Calculated properties

crystal	space group	functional	volume-normalized absorption cross section of a small nanosphere in water (400–700 nm) [μm²/μm³]	volume-normalized absorption cross section of a small nanosphere in water (700–1350 nm) [μm²/μm³]
V4GaC2Sb	P-6m2, No. 187	DFT (r2SCAN)	15	4.9